Q: What does r2SCAN+rVV10 give for La5In2Te2 in Cmce?
A: The slope of ln(magnetic moment) vs. ln(volume) is 2.40 and the B is 49.7 GPa.

Q: What does DFT-r2SCAN give for AlZnAu₂Sr in #119?
A: The magnitude of the Zn quadrupole coupling constant is 3.81 MHz, the Zn NQR frequency ν_NQR (highest line) is 1.14 MHz, the V_zz(Al) is -1.05 ×10²¹ V/m², the electric field gradient asymmetry η at the aluminum nucleus is 0.00, the magnitude of the Al quadrupole coupling constant is 3.74 MHz and the Al NQR frequency ν_NQR (highest line) is 1.12 MHz.